Crystal, Symmetry, Case, Method, ΔV/V0 [%]
wurtzite BP, P63mc, at 8 GPa, PBEsol, -4.246
trigonal ordered Cd₀.₅Hg₀.₅S, "P3m1, trigonal", under 2 GPa, PBEsol, -3.006
D022 titanium trialuminide, "I4/mmm, tetragonal", under 3 GPa, PBEsol, -2.523
cristobalite-like boron phosphate, -, under 3 GPa, PBEsol, -5.168